crystal & symmetry & functional & result \\
\hline
NiRh2V & P4/mmm, No. 123 & SevenNet-l3i5 (machine-learned potential) & volume 13.1 Å³ per atom \\
Y2Sc3Rh2 & C2/m & r2SCAN & elastic constant (C11) 96.3 GPa; elastic constant (C12) 55.0 GPa; elastic constant (C13) 49.8 GPa; elastic constant (C22) 98.9 GPa; elastic constant (C23) 61.7 GPa; elastic constant (C33) 92.2 GPa \\
Pd12La3Ca & P4/mmm, No. 123 & r2SCAN & permittivity at 633 nm (ε1) 17; permittivity at 633 nm (ε2) 17 \\
Au2Rb6I3Br & C2/m, No. 12 & r2SCAN & rms displacement along one axis (Br, 0 K) 5.9 pm; rms displacement along one axis (Br, 300 K) 18.6 pm; rms displacement along one axis (Rb, 0 K) 5.8 pm; rms displacement along one axis (Rb, 300 K) 19.0 pm; rms displacement along one axis (I, 0 K) 5.4 pm; rms displacement along one axis (I, 300 K) 19.0 pm \\
Zn5MgSSe5 & Pm, No. 6 & MACE-MPA-0+D3(BJ) (machine-learned potential) & bulk modulus 64 GPa \\
HgH2F14As2 & P-1, No. 2 & r2SCAN+rVV10 & hole mass (at 8° from [111]) 16 m_e; hole mass (at 13° from [01−1]) 24 m_e \\
Rh5WSc2B2 & P4/mbm, No. 127 & r2SCAN & unscreened plasma energy of free electrons 3.99 eV; least unscreened plasma energy over polarisations 2.21 eV; lowest plasmon 15.04 eV; sunlight absorbed by an opaque piece 47 %; daylight through a 10 nm film 26 %; width of hyperbolic range 0.00 eV \\
Y5Si3 on α-Ga2O3(0001) & - & r2SCAN & interface energy -4.58 J/m² \\